Simulation summary

With r2SCAN+rVV10, we obtain for WMoSeTe3 (P3m1) a volume of the unit cell of 293.1 Å³, a number of atoms in the cell of 12 and a volume per atom of 24.42 Å³. With HSE06, we obtain for Ru2InPb3 (Fmmm) a volume of the unit cell (24 atoms) of 550.3 Å³. With r2SCAN, we obtain for RbMo3Te3 (P63/m) a volume of the unit cell of 402.4 Å³ and a number of formula units Z of 2. With PBE+U, we obtain for V7TlO12 (C2/m) a volume of the unit cell of 439.6 Å³ and a number of atoms in the cell of 40. Calculations on MgZn3Ge2O8 (R-3m) with WC yield a volume of the unit cell (hexagonal axes, 42 atoms) of 436.9 Å³ and a volume per atom of 10.40 Å³. Calculations on Cu2AlGaTe4 (C2) with PBEsol yield a volume of the unit cell of 429.9 Å³ and a number of atoms in the cell of 16. Calculations on spinel CdIn2O4 (Fd-3m) with PBE+D3 (remark: doubtful) yield a volume of the unit cell of 786.3 Å³ and a number of formula units Z of 8. With r2SCAN+rVV10, we obtain for Mg3Hg2Se5 (I-4m2) a volume of the unit cell of 543.8 Å³, a number of formula units Z of 2 and a volume per atom of 27.19 Å³. With PET-OMat-S (machine-learned potential), we obtain for TaNb2SiC4 (P3m1) a volume of the unit cell of 107.5 Å³ and a number of atoms in the cell of 8. With r2SCAN+D4, we obtain for 1T-IrTe2 a volume of the unit cell (Z = 1) of 73.23 Å³. With PBEsol, we obtain for In2PAs (I-42d) a volume of the unit cell of 427.7 Å³ and a number of atoms in the cell of 16. With r2SCAN, we obtain for Ba6PdTi2O11 (Immm) a volume of the unit cell (40 atoms) of 640.0 Å³. Calculations on Ac3Bi2Sb (P4/nmm) with r2SCAN yield a volume of the unit cell (Z = 2) of 486.4 Å³. With r2SCAN, we obtain for ThCu2Ga3 (P6/mmm) a volume of the unit cell (Z = 1) of 101.4 Å³. With r2SCAN, we obtain for Zr3CSe3 (P21/m) a volume of the unit cell of 280.6 Å³ and a number of atoms in the cell of 14. Calculations on LiIn2Te3I (Cm) with PBEsol yield a volume of the unit cell of 489.6 Å³ and a number of formula units Z of 2. Calculations on SnSi4CGe4 (R3m) with LDA yield a volume of the unit cell (hexagonal axes) of 594.9 Å³ and a number of atoms in the cell of 30. Calculations on CaCuBi (P4/nmm) with r2SCAN yield a volume of the unit cell of 146.2 Å³ and a number of atoms in the cell of 6. Calculations on KCaBN2 (I4mm) with r2SCAN yield a volume of the unit cell (10 atoms) of 157.4 Å³ and a volume per atom of 15.74 Å³. Calculations on AlB2N3 (I-4m2) with LAK yield a volume of the unit cell (Z = 2) of 88.44 Å³ and a volume per atom of 7.370 Å³. With PBEsol, we obtain for TiIn (P4/mmm) a volume of the unit cell of 36.63 Å³ and a number of atoms in the cell of 2. Calculations on K2Ca(CO3)2 (R-3m) with r2SCAN+D3 yield a volume of the unit cell (hexagonal axes) of 443.8 Å³ and a number of formula units Z of 3. With OFR2, we obtain for Mo2Fe3Si (R-3m) a volume of the unit cell (hexagonal axes, Z = 3) of 220.3 Å³ and a volume per atom of 12.24 Å³. With r2SCAN, we obtain for Zr4AgIn (P2/m) a volume of the unit cell (Z = 1) of 130.6 Å³ and a volume per atom of 21.77 Å³. With r2SCAN, we obtain for GeCl2F (I4/mmm) a volume of the unit cell of 384.3 Å³ and a number of formula units Z of 4. Calculations on Ba4Zn5As2O6 (I4/mmm) with r2SCAN yield a volume of the unit cell of 597.4 Å³, a number of formula units Z of 2 and a volume per atom of 17.57 Å³. Calculations on SrHg2Se2S (Cmc21) with r2SCAN+rVV10 yield a volume of the unit cell of 634.6 Å³ and a number of formula units Z of 4. With HSE06, we obtain for PtAg (Fddd) a volume of the unit cell (Z = 8) of 259.2 Å³. Calculations on La2Sc2Ge2C (I4/mmm) with r2SCAN yield a volume of the unit cell of 323.7 Å³ and a number of formula units Z of 2. With GFN1-xTB (tight binding), we obtain for Ge2Si (P3m1) a volume of the unit cell of 141.2 Å³ and a number of atoms in the cell of 6. With PET-MAD-S 1.6 (machine-learned potential), we obtain for ZrTiN2 (R-3m) a volume of the unit cell (hexagonal axes) of 130.2 Å³, a number of atoms in the cell of 12 and a volume per atom of 10.85 Å³. Calculations on Sc2Pt10SbAs (I4/mmm) with r2SCAN yield a volume of the unit cell of 470.1 Å³ and a number of formula units Z of 2.